Q: What does r²SCAN give for trigonal TiTa₂Mo₆ (space group P-31m, no. 162)?
A: The reflectivity (450 nm) is 58 %, the reflectivity (550 nm) is 57 %, the reflectivity (633 nm) is 60 % and the reflectivity (650 nm) is 61 %.

Q: What does r²SCAN give for tetragonal BaScMgPt₂ (space group I-4m2, no. 119)?
A: The reflectivity (450 nm) is 41 %, the reflectivity (550 nm) is 42 %, the reflectivity (633 nm) is 54 % and the reflectivity (650 nm) is 54 %.

Task: estimate the r²SCAN result for orthorhombic Ba₃Pd₃Zn (space group Cmcm, no. 63).
Answer: reflectivity (450 nm) 41 %, reflectivity (550 nm) 45 %, reflectivity (633 nm) 47 % and reflectivity (650 nm) 47 %

Q: What does r²SCAN give for orthorhombic HoPt (space group Pnma, no. 62)?
A: The reflectivity (450 nm) is 48 %, the reflectivity (550 nm) is 42 %, the reflectivity (633 nm) is 45 % and the reflectivity (650 nm) is 46 %.

Task: estimate the r²SCAN result for BaCaZn2 (space group P4/mmm).
Answer: reflectivity (450 nm) 47 %, reflectivity (550 nm) 62 %, reflectivity (633 nm) 61 % and reflectivity (650 nm) 61 %

Task: estimate the r²SCAN+U result for tetragonal Sr₂LaMn₂O₇ (space group I4/mmm, no. 139).
Answer: reflectivity (450 nm) 12 %, reflectivity (550 nm) 13 %, reflectivity (633 nm) 14 % and reflectivity (650 nm) 14 %

Q: What does r²SCAN give for tetragonal Y₅Mg₄Ga (space group P4/mmm, no. 123)?
A: The reflectivity (450 nm) is 53 %, the reflectivity (550 nm) is 52 %, the reflectivity (633 nm) is 53 % and the reflectivity (650 nm) is 54 %.

Task: estimate the r²SCAN result for trigonal Sc₃Ag₂Zn (space group P-3m1, no. 164).
Answer: reflectivity (450 nm) 40 %, reflectivity (550 nm) 37 %, reflectivity (633 nm) 44 % and reflectivity (650 nm) 45 %